Compound	Symmetry	Case	lab value	Functional	Remark	Result
A-La$_2$O$_3$	-	+1.5% biaxial strain in the (10-10) plane	-	DFT (PBEsol)	-	hole mass (harmonic mean over directions) 1.475 m_e; energy relative to the unstrained cell 2.422 meV/atom; mean in-plane stress, positive in tension 1.736 GPa
moissanite-6H (SiC)	-	+3% uniaxial strain along [0001]	SiC (6H, P63mc): hole mass 1 m_e (p-type, Hall measurements)	PBE+D3(BJ)	-	hole mass (harmonic mean over directions) 0.692 m_e; energy relative to the unstrained cell 14.40 meV/atom; uniaxial stress, positive in tension 15.30 GPa
ZnGeN$_2$	R$\bar{3}$m, #166	-	-	DFT (PBE)	-	hole mass (harmonic mean over directions) 0.632 m_e
CdCl$_2$	R$\bar{3}$m, #166	-	-	r2SCAN meta-GGA	doubtful	hole mass (harmonic mean over directions) 1.274 m_e
Ge$_2$STe	Pm, #6	-	-	r2SCAN meta-GGA	-	hole mass (harmonic mean over directions) 0.538 m_e
InBPSb	R3m, #160	+3% biaxial strain in the (0001) plane, other dimensions held	-	DFT (PBEsol)	-	hole mass (harmonic mean over directions) 0.115 m_e; energy relative to the unstrained cell 19.70 meV/atom; mean in-plane stress, positive in tension 4.750 GPa
Hf$_3$ZrO$_8$	P$\bar{4}$m2, #115	-0.8% biaxial strain in the (110) plane	-	DFT (PBE)	doubtful	hole mass (harmonic mean over directions) 1.143 m_e
Sn4TeSeS6	C2	(1,1) superlattice	-	DFT-LDA	doubtful	hole mass (harmonic mean over directions) 1.668 m_e